{"compound": "calcium copper oxide CaCu2O4", "space_group": "I4_1/a, No. 88", "method": "PBEsol", "remark": "without LO-TO splitting", "highest zone-center phonon [cm⁻¹]": 680}
{"compound": "lanthanum tin nitride LaSnN", "space_group": "P4/nmm, No. 129", "method": "PBEsol", "calculated band gap [eV]": 0.00}
{"compound": "Sr2Al6O11", "space_group": "Pnnm", "system": "O vacancy, site 8h at 0.15 0.95 0.16, in the growth that favours it most", "method": "r²SCAN with HSE06 band edges", "remark": "further charges may be stable", "formation energy with Fermi level at valence band top (charge +2) [eV]": -5.54, "formation energy with Fermi level at valence band top (charge +1) [eV]": -2.40, "formation energy with Fermi level at valence band top (charge 0) [eV]": 1.31}
{"compound": "intermetallic TiPtAl2", "space_group": "Fm-3m, No. 225", "method": "r2SCAN", "formation energy [eV per atom]": -0.74}
{"compound": "ordered In0.25Ga1.75O3", "space_group": "P-1, No. 2", "system": "nitrogen replacing oxygen (NO), crystallographic site 2i, (x, y, z) = (0.46, 0.19, 0.97)", "method": "HSE06", "transition level above valence band (+1/0) [eV]": 1.06, "transition level below conduction band (+1/0) [eV]": 2.87, "transition level above valence band (0/-1) [eV]": 1.63, "transition level below conduction band (0/-1) [eV]": 2.31}
{"compound": "CdAg2SiTe4", "space_group": "I-42m, No. 121", "system": "phosphorus replacing silicon (PSi), growth conditions most conducive to defect formation", "method": "r²SCAN+rVV10 with HSE06 band edges", "formation energy with Fermi level at valence band top (charge +1) [eV]": 0.80, "formation energy with Fermi level at valence band top (charge 0) [eV]": 1.33, "formation energy with Fermi level at valence band top (charge -1) [eV]": 2.26}
{"compound": "CsScSe2O6", "space_group": "Pnma, No. 62", "method": "r2SCAN", "strongest infrared line [cm-1]": 698, "strongest infrared line's intensity [km/mol]": 1549, "total infrared intensity [km/mol]": 7328, "highest polar longitudinal frequency [cm-1]": 893}
{"compound": "Ca7VN6", "space_group": "Pbcn", "method": "r2SCAN", "mean Bader basin volume (Ca) [Å³]": 13.9, "mean Bader basin volume (V) [Å³]": 8.0, "mean Bader basin volume (N) [Å³]": 19.5}
{"compound": "SmV2O9I", "space_group": "Pbcm, No. 57", "method": "r²SCAN shifted to the HSE06 gap", "refractive index at long wavelengths": 2.10, "electronic permittivity": 4.42, "refractive index at 589 nm": 2.17, "birefringence at long wavelengths": 0.080, "birefringence at 589 nm": 0.082, "Abbe number": 22}
{"compound": "hexagonal NiTlF3", "space_group": "P6_3/mmc, No. 194", "method": "r²SCAN+U", "bulk modulus [GPa]": 75}
{"compound": "barium yttrium oxide (BaY2O4)", "space_group": "Pnma, No. 62", "method": "r2SCAN", "strongest Raman line [cm-1]": 398, "strongest Raman line percent of area": 13, "strongest Raman line efficiency [×10⁻⁹ per cm per sr]": 26, "total Raman efficiency [×10⁻⁹ per cm per sr]": 210, "mean electronic permittivity": 4.00}
{"compound": "monoclinic Cu2SiS3", "space_group": "Cc, No. 9", "system": "silicon monovacancy (VSi), growth conditions most conducive to defect formation", "method": "r²SCAN with HSE06 band edges", "formation energy with Fermi level at valence band top (charge -4) [eV]": 9.28}
{"compound": "intermetallic Ta2PtPd", "space_group": "Cmmm, No. 65", "system": "(001) plane strained biaxially by +1.5%", "method": "BEEF-vdW", "lowest optical phonon at the zone centre (negative if imaginary) [cm⁻¹]": 55.33}
{"compound": "Ca8CuSn2", "space_group": "C2/m", "method": "r2SCAN", "shear modulus [GPa]": 16.7, "Young's modulus [GPa]": 41.7, "Poisson ratio": 0.25, "density [g/cm³]": 2.96, "hydrostatic bulk modulus [GPa]": 25.8, "universal anisotropy index": 1.7}
{"compound": "intermetallic Sc3CoIn2", "space_group": "P4/mmm, No. 123", "system": "+2.4% biaxial strain in (110), no Poisson relaxation", "method": "PBEsol", "lowest optical phonon at the zone centre (negative if imaginary) [cm⁻¹]": 66.40}
{"compound": "silicon(II) sulfide (SiS)", "space_group": "Cmc2_1, No. 36", "system": "neutral silicon monovacancy (VSi), in the silicon-rich limit", "method": "r²SCAN+rVV10", "formation energy [eV]": 1.32}